ZnPdNiCa2 [Imm2]
functional: DFT (r2SCAN)
unit cell volume: 200.8 Å³
number of atoms in the cell: 10

CaZn3Ga [Fmm2]
functional: DFT-PBEsol
cell volume: 367.3 Å³
number of atoms in the cell: 20

NaCd2AlO4 [Pmn21]
functional: DFT (r2SCAN)
unit cell volume: 226.7 Å³
number of formula units Z: 2

IrMg2Ca [Cmcm]
functional: PET-OMAD-S (machine-learned potential)
unit cell volume (Z = 4): 345.0 Å³
volume per atom: 21.56 Å³

CuCaO2 [C2/m]
functional: hybrid DFT (HSE06)
unit cell volume: 94.16 Å³
number of formula units Z: 2

Ta4Cu3AgAl4 [P2/m]
functional: DFT (r2SCAN)
unit-cell volume: 177.6 Å³
number of formula units Z: 1

TaSi2 [Cmcm]
functional: PET-OMat-S (machine-learned potential)
conventional cell volume: 180.5 Å³
number of atoms in the cell: 12
volume per atom: 15.04 Å³

Tm2GeO5 [Pnma]
functional: hybrid DFT (HSE06)
unit cell volume (32 atoms): 400.0 Å³
volume per atom: 12.50 Å³